Calculated properties

* Y6Sn2BiSe3 (space group C2/m): r2SCAN+rVV10 interband ε2 (0.5 eV) 3.4, interband ε2 (0.75 eV) 8.6, interband ε2 (1 eV) 11, interband ε2 (1.25 eV) 10, interband ε2 (1.5 eV) 10, interband ε2 (2 eV) 11